{"formula": "CaLu2O4", "sg": "Fd-3m", "xc": "PBEsol, quasi-harmonic to first order, at constant pressure", "PBEsol specific heat at constant pressure at 300 K [J/(mol K)]": 144.9}
{"formula": "CaPtSi3", "sg": "I4mm", "xc": "PBEsol, quasi-harmonic to first order, at constant pressure, with the electrons' part, if any", "PBEsol specific heat at constant pressure at 300 K [J/(mol K)]": 115.0}
{"formula": "Ni3InAs", "sg": "Pbcm", "xc": "PBEsol, quasi-harmonic to first order, at constant pressure, with the electrons' part, if any", "PBEsol specific heat at constant pressure at 300 K [J/(mol K)]": 123.0}
{"formula": "ScTcB2", "sg": "Pnma", "xc": "PBEsol, quasi-harmonic to first order, at constant pressure, with the electrons' part, if any", "PBEsol specific heat at constant pressure at 300 K [J/(mol K)]": 74.0}
{"formula": "Hf2Zr3Ir3H", "sg": "P63/mcm", "xc": "PBEsol, quasi-harmonic to first order, at constant pressure, with the electrons' part, if any", "PBEsol specific heat at constant pressure at 300 K [J/(mol K)]": 214.2}
{"formula": "NbPtSi", "sg": "Pnma", "xc": "PBEsol, quasi-harmonic to first order, at constant pressure, with the electrons' part, if any", "PBEsol specific heat at constant pressure at 300 K [J/(mol K)]": 69.6}
{"formula": "Be2TcN3", "sg": "P63/mmc", "xc": "PBEsol, quasi-harmonic to first order, at constant pressure, with the electrons' part, if any", "PBEsol specific heat at constant pressure at 300 K [J/(mol K)]": 85.2}
{"formula": "LiZn2", "sg": "Cmmm", "xc": "PBEsol, quasi-harmonic to first order, at constant pressure", "PBEsol specific heat at constant pressure at 300 K [J/(mol K)]": 71.7}
{"formula": "LiCuS", "sg": "P4/nmm", "xc": "PBEsol, quasi-harmonic to first order, at constant pressure, with the electrons' part, if any", "PBEsol specific heat at constant pressure at 300 K [J/(mol K)]": 72.0}
{"formula": "LaPtCu", "sg": "P63/mmc", "xc": "PBEsol, quasi-harmonic to first order, at constant pressure, with the electrons' part, if any", "PBEsol specific heat at constant pressure at 300 K [J/(mol K)]": 74.7}
{"formula": "LuIr2B2", "sg": "Fddd", "xc": "PBEsol, quasi-harmonic to first order, at constant pressure, with the electrons' part, if any", "PBEsol specific heat at constant pressure at 300 K [J/(mol K)]": 105.5}
{"formula": "Heusler DyPd2In", "xc": "PBEsol, quasi-harmonic to first order, at constant pressure, with the electrons' part, if any", "PBEsol specific heat at constant pressure at 300 K [J/(mol K)]": 102.8}
{"formula": "PdP4", "sg": "P21/c", "xc": "PBEsol, quasi-harmonic to first order, at constant pressure", "PBEsol specific heat at constant pressure at 300 K [J/(mol K)]": 111.0}
{"formula": "LuCo3B2", "sg": "P6/mmm", "xc": "PBEsol, quasi-harmonic to first order, at constant pressure, with the electrons' part, if any", "PBEsol specific heat at constant pressure at 300 K [J/(mol K)]": 127.2}
{"formula": "GdRh3B2", "sg": "P6/mmm", "xc": "PBEsol, quasi-harmonic to first order, at constant pressure, with the electrons' part, if any", "PBEsol specific heat at constant pressure at 300 K [J/(mol K)]": 133.8}
{"formula": "zirconium monosilicide (ZrSi)", "sg": "Fm-3m", "xc": "PBEsol, quasi-harmonic to first order, at constant pressure, with the electrons' part, if any", "PBEsol specific heat at constant pressure at 300 K [J/(mol K)]": 44.6}
{"formula": "NaZr2NbN4", "sg": "Cmmm", "xc": "PBEsol, quasi-harmonic to first order, at constant pressure, with the electrons' part, if any", "PBEsol specific heat at constant pressure at 300 K [J/(mol K)]": 160.8}
{"formula": "SmRhSi3", "sg": "I4mm", "xc": "PBEsol, quasi-harmonic to first order, at constant pressure, with the electrons' part, if any", "PBEsol specific heat at constant pressure at 300 K [J/(mol K)]": 114.0}
{"formula": "zirconium monogermanide (ZrGe)", "sg": "Cmcm", "xc": "PBEsol, quasi-harmonic to first order, at constant pressure, with the electrons' part, if any", "PBEsol specific heat at constant pressure at 300 K [J/(mol K)]": 48.0}
{"formula": "Nd3B2N4", "sg": "Immm", "xc": "PBEsol, quasi-harmonic to first order, at constant pressure, with the electrons' part, if any", "PBEsol specific heat at constant pressure at 300 K [J/(mol K)]": 162.9}
{"formula": "Hf3SiN", "sg": "Cmcm", "xc": "PBEsol, quasi-harmonic to first order, at constant pressure, with the electrons' part, if any", "PBEsol specific heat at constant pressure at 300 K [J/(mol K)]": 110.5}
{"formula": "Zr2SnB2", "sg": "P-6m2", "xc": "PBEsol, quasi-harmonic to first order, at constant pressure, with the electrons' part, if any", "PBEsol specific heat at constant pressure at 300 K [J/(mol K)]": 99.0}
{"formula": "Yb3Mg", "sg": "Pm-3m", "xc": "PBEsol, quasi-harmonic to first order, at constant pressure", "PBEsol specific heat at constant pressure at 300 K [J/(mol K)]": 104.8}
{"formula": "ErBO3", "sg": "R-3c", "xc": "PBEsol, quasi-harmonic to first order, at constant pressure", "PBEsol specific heat at constant pressure at 300 K [J/(mol K)]": 83.0}
{"formula": "Er2NiGa3", "sg": "Cm", "xc": "PBEsol, quasi-harmonic to first order, at constant pressure, with the electrons' part, if any", "PBEsol specific heat at constant pressure at 300 K [J/(mol K)]": 148.8}
{"formula": "scheelite-type barium tungstate (BaWO4)", "xc": "PBEsol, quasi-harmonic to first order, at constant pressure, with the electrons' part, if any", "PBEsol specific heat at constant pressure at 300 K [J/(mol K)]": 118.2, "observed": "heat capacity 133.8 J/(mol K) (298 K)"}
{"formula": "KBaP", "sg": "P63/mmc", "xc": "PBEsol, quasi-harmonic to first order, at constant pressure, with the electrons' part, if any", "PBEsol specific heat at constant pressure at 300 K [J/(mol K)]": 75.9}
{"formula": "Mg2RhB6", "sg": "Cmmm", "xc": "PBEsol, quasi-harmonic to first order, at constant pressure, with the electrons' part, if any", "PBEsol specific heat at constant pressure at 300 K [J/(mol K)]": 148.5}
{"formula": "La6LuGa", "sg": "Fm-3m", "xc": "PBEsol, quasi-harmonic to first order, at constant pressure, with the electrons' part, if any", "PBEsol specific heat at constant pressure at 300 K [J/(mol K)]": 207.2}
{"formula": "GaSn7", "sg": "P-43m", "xc": "PBEsol, quasi-harmonic to first order, at constant pressure, with the electrons' part, if any", "PBEsol specific heat at constant pressure at 300 K [J/(mol K)]": 195.2}
{"formula": "Lu2HfO4S", "sg": "Cmc21", "xc": "PBEsol, quasi-harmonic to first order, at constant pressure", "PBEsol specific heat at constant pressure at 300 K [J/(mol K)]": 164.0}
{"formula": "SmNbO4", "sg": "C2/c", "xc": "PBEsol, quasi-harmonic to first order, at constant pressure, with the electrons' part, if any", "PBEsol specific heat at constant pressure at 300 K [J/(mol K)]": 117.6}